* NiPdGe in P4/nmm, #129: r²SCAN mean Ni on-site force constant 166 N/m, mean Pd on-site force constant 95 N/m, mean Ge on-site force constant 179 N/m
* TaFe3 in P4/mmm, #123: r²SCAN magnetocrystalline anisotropy field from self-consistent r2SCAN calculations -9.7 T, hardness parameter κ from self-consistent r2SCAN calculations 0.00, theoretical limit of the maximum energy product (self-consistent r2SCAN) 0 kJ/m³, magnetization μ_0M (r2SCAN) 1.31 T
* Ru5Pt (10-10) surface in P-62m, #189, terminated by half a plane of RuPt over 2 Ru: r²SCAN change in distance of the outermost Ru atoms from the slab midplane on relaxation -0.19 angstrom, change in distance of the outermost Pt atoms from the slab midplane on relaxation -0.10 angstrom
* Al2(N3)3N in R-3m, #166: r²SCAN density 0.79 g/cm³, E_compound − E_competing phases 733 meV/atom, cohesive energy 4.41 eV atom⁻¹
* CdS2O3·2H2O in P21/c: r2SCAN+rVV10 Pugh ratio (K/G) 2.50, longitudinal wave velocity 4.06 km s⁻¹, shear-wave speed c_s 2.08 km s⁻¹, average sound speed v_avg 2.32 km s⁻¹, θ_D 308 K, theoretical minimum κ_L 0.91 W/m-K
* Ca5B3N6 (100) surface in Im-3m, #229: r²SCAN vacuum work function 3.1 eV
* molybdenum ditelluride (MoTe2) in P-6m2, #187, electron transport: r2SCAN + spin-orbit coupling (remark: The undoped crystal's own electrons and holes change the coefficient by 10 μV/K or more up to 10¹⁹ per cm³ at 900 K, and the second set's often at heavier doping and lower temperature too. Those values hang on the gap, and on giving electrons and holes the same relaxation time. r2SCAN usually makes a gap too narrow. HSE06 gives these bands a gap of 1.17 eV) S at carrier concentration 1e+18 cm⁻³ and T = 600 K -702 μV K⁻¹, S at carrier concentration 1e+19 cm⁻³ and T = 600 K -506 μV K⁻¹, S at carrier concentration 1e+20 cm⁻³ and T = 600 K -311 μV K⁻¹, S at carrier concentration 1e+21 cm⁻³ and T = 600 K -138 μV K⁻¹
* KH3F4 in R-3c, #167: GW (G0W0@r2SCAN) computed minimum direct band gap 13.15 eV, Z_VBM 0.83, quasiparticle renormalization factor Z at the CBM 0.91